Simulation summary

We ran MACE-MPA-0 (machine-learned potential) on V₉Te₇Se [P1] and found that its atomic volume is 20.7 Å3/atom. We ran DFT (r2SCAN) on LaZnAl [C2/m] and found that its atomic volume is 23.1 Å3/atom.